Reported measurements

TaC0.93 was studied experimentally, and its Sommerfeld coefficient equals 2.68 mJ/(mol K²).